According to HSE06 hybrid DFT, Zr2MgAg2F14 in C2/m has an electronic permittivity of 2.56, a refractive index of 1.60, a birefringence of 0.211, a reflectance below the gap of 0.053 and an electronic polarisability of 22.2 Å³ per formula unit. According to HSE06 hybrid DFT, ordered CsCd0.5Hg0.5Sb in P-6m2 has a calculated band gap of 0.00 eV. According to r2SCAN meta-GGA, Cu2SrO3 in Cmmm has a highest mode slope of 3.9 cm-1/GPa, a highest mode Gruneisen parameter of 0.58, a least Gruneisen parameter of modes from 50 cm-1 of -0.5 and a bulk modulus of 90 GPa. According to r2SCAN+U+rVV10, ScNiKCl6 in P312 has a field gradient Vzz (Cl) of -6.95 ×10²¹ V/m², a field gradient's asymmetry (Cl) of 0.60, a quadrupole coupling size (Cl) of 13.7 MHz and a highest NQR line (Cl) of 7.27 MHz.